DFT results

We ran r2SCAN+rVV10 on tetragonal TaO<sub>2</sub> (110) deposited on tetragonal Y<sub>2</sub>BiO<sub>2</sub> (101) and found that its ideal work of separation is 2.14 J/m^2, its shortest interatomic distance across the interface is 1.93 angstrom and its work function difference (TaO<sub>2</sub> minus Y<sub>2</sub>BiO<sub>2</sub>) is 1.92 eV.